{"formula": "tetragonal Ta5NbC4", "sg": "P4/m, #83", "case": "external pressure of 6 GPa", "xc": "HSE06", "computed E_gap [eV]": 0.0}
{"formula": "(1 0 1)-oriented orthorhombic MnIrSi surface", "sg": "Pnma, #62", "xc": "r2SCAN", "surface energy [J/m2]": 1.9}
{"formula": "tetragonal Ir2PdGa3", "sg": "P4/mmm, #123", "xc": "r2SCAN", "formation energy from the elements [eV atom⁻¹]": -0.5}
{"formula": "rhombohedral Hg7S6Se", "sg": "R3m, #160", "xc": "Stillinger-Weber (force field)", "lowest optical-branch frequency at the BZ center (negative for an imaginary mode) [1/cm]": 22.19}
{"formula": "ZrSi–BP (001) interface", "xc": "r2SCAN with HSE06 band edges", "remark": "this method failed a lab check: a barrier's change between two contacts on one III–V crystal; this method failed a lab check: a barrier's change between two nitrides or other such compounds on Si or Ge", "electron barrier height [eV]": 0.94, "hole barrier height [eV]": 1.00}
{"formula": "cubic ScMg3", "sg": "Fm-3m, #225", "xc": "r2SCAN", "average volume per atom [Å^3/atom]": 22}
{"formula": "HfSiO4", "sg": "I41/amd", "case": "F on O's site next to interstitial H", "xc": "HSE06", "remark": "some electrons of F_O–H_i(-4) may be the host's own; the host may rearrange around F_O(-1)", "E_bind for EF at the CBM (energy released on pairing) [eV]": 0.32}
{"formula": "cubic TaNb6Ir", "sg": "Pm-3, #200", "xc": "r2SCAN", "N_5d(EF) of Ta in states/(eV·Ta atom)": 1.35, "N_4d(EF) of Nb in states/(eV·Nb atom)": 0.90, "N_5d(EF) of Ir in states/(eV·Ir atom)": 0.31}
{"formula": "Tl2SrUS4", "sg": "P2/m", "xc": "r2SCAN+rVV10", "Vzz(Sr) [×10²¹ V/m²]": 3.68, "quadrupole asymmetry parameter for strontium": 0.72, "magnitude of the Sr quadrupole coupling constant [MHz]": 27.1, "max. NQR freq. (Sr) [MHz]": 4.32}
{"formula": "hexagonal Hf2TiN", "sg": "P63/mmc, #194", "xc": "HSE06", "DOS within ~0.2 eV of EF [states/eV per atom]": 0.454}
{"formula": "CaAl2Si2-type BaCd2As2", "sg": "P-3m1", "xc": "r2SCAN", "calculated density [g/cc]": 6.15, "energy relative to competing phases [meV per atom]": -86, "E_coh [eV atom⁻¹]": 2.79}
{"formula": "MgSnO3", "sg": "R3c", "case": "N on O's site", "xc": "r2SCAN with HSE06 band edges", "emission linewidth at room temperature for hole capture by the -1 charge state [eV]": 0.64}
{"formula": "monoclinic Li6CoFe(CO3)2(PO4)2", "sg": "Pm, #6", "xc": "r2SCAN+U", "formation energy from the elements [eV atom⁻¹]": -2.2}
{"formula": "tetragonal RuPtNi3Al5", "sg": "P4mm, #99", "xc": "PBEsol", "formation energy from the elements [eV atom⁻¹]": -0.7}
{"formula": "cubic CaHgSi", "sg": "F-43m, #216", "case": "temperature: 300", "xc": "r2SCAN+rVV10", "remark": "without scattering by electrons", "lattice thermal conductivity along the most conductive direction at room temperature (BTE, r2SCAN) [W/mK]": 2.10, "directionally averaged lattice thermal conductivity κl at room temperature for a monoisotopic composition (Peierls–Boltzmann equation, r2SCAN) [W/mK]": 2.15, "a-axis lattice thermal conductivity at room temperature (r2SCAN, phonon BTE) [W/mK]": 2.10, "r2SCAN lattice thermal conductivity κL in the b direction at room temperature from the phonon Boltzmann equation [W/mK]": 2.10, "κL,c(300 K) from DFT (r2SCAN) + phonon BTE [W/mK]": 2.10}
{"formula": "Sr2Mn2OSe2F2", "sg": "I4/mmm", "case": "spins alternating (101) planes", "xc": "PBEsol+U", "total magnetic moment per atom [μ_B/atom]": 0.0}